DFT results

Task: estimate the HISS result for GaZn2Au8 in C2/m.
Answer: conventional cell volume (Z = 2) 368.0 Å³

Task: estimate the DFT-r2SCAN result for CuIrLa in Imma.
Answer: volume of the unit cell 220.1 Å³ and number of formula units Z 4

Task: estimate the SevenNet-l3i5 (machine-learned potential) result for PtCu2Al2 in R3m.
Answer: cell volume (hexagonal axes, 15 atoms) 211.2 Å³ and volume per atom 14.08 Å³

Q: What does DFT-r2SCAN give for cubic PbCsBr3?
A: The unit cell volume is 210.1 Å³, the number of atoms in the cell is 5 and the volume per atom is 42.01 Å³.

Task: estimate the SevenNet-0 (machine-learned potential) result for TlNiFeS2 in I-4m2 (remark: not the ground state).
Answer: unit cell volume 188.5 Å³, number of formula units Z 2 and volume per atom 18.85 Å³

Task: estimate the DFT-PBEsol result for CuSbTe in Pmn21.
Answer: volume of the unit cell (6 atoms) 139.4 Å³

Task: estimate the r²SCAN+rVV10 result for La2GeS in R-3m.
Answer: unit cell volume (hexagonal axes, 12 atoms) 338.5 Å³

Q: What does DFT-HSE06 give for anhydrous phase B (Mg14Si5O24)?
A: The cell volume V is 837.2 Å³ and the number of formula units Z is 2.

Task: estimate the MACE-MPA-0 (machine-learned potential) result for Pb3SnSe2Te2 in Fmm2.
Answer: volume of the unit cell (Z = 4) 1061 Å³ and volume per atom 33.15 Å³

Q: What does PET-MAD-S 1.6 (machine-learned potential) give for SnPb4SeTeS3 in Imm2?
A: The volume of the unit cell (20 atoms) is 572.3 Å³.

Task: estimate the DFT-PBEsol result for NiRu2Ti in P4/mmm.
Answer: unit cell volume 51.72 Å³ and number of atoms in the cell 4

Q: What does DFT-HSE06 give for TlLi2AsS4 in I-42m?
A: The cell volume is 364.7 Å³ and the number of formula units Z is 2.

Q: What does DFT-PBEsol give for Al3Y2 in Cmcm?
A: The unit-cell volume is 433.4 Å³ and the number of atoms in the cell is 20.

Task: estimate the PET-MAD-S 1.6 (machine-learned potential) result for WHfSi4 in F222.
Answer: conventional cell volume 348.0 Å³ and number of atoms in the cell 24

Q: What does DFT-HSE06 give for Rb2SiH6 in Fm-3m?
A: The cell volume V (Z = 4) is 540.9 Å³.

Q: What does DFT-PBE give for SiGe in P3m1?
A: The conventional cell volume (8 atoms) is 176.9 Å³.